DFT results

C14H21NO4 [P-1] by r²SCAN+rVV10 -> stiffness coefficient c11 14.4 GPa, stiffness coefficient c12 10.3 GPa, stiffness coefficient c13 7.7 GPa, stiffness coefficient c22 23.0 GPa, stiffness coefficient c23 8.8 GPa, stiffness coefficient c33 18.8 GPa
NdScO3 [Pnma], holes by HSE06 hybrid DFT -> thermoelectric power at 300 K and a carrier density of 1e+18 cm⁻³ 676 uV/K, thermoelectric power at 300 K and a carrier density of 1e+19 cm⁻³ 478 uV/K, thermoelectric power at 300 K and a carrier density of 1e+20 cm⁻³ 291 uV/K, thermoelectric power at 300 K and a carrier density of 1e+21 cm⁻³ 136 uV/K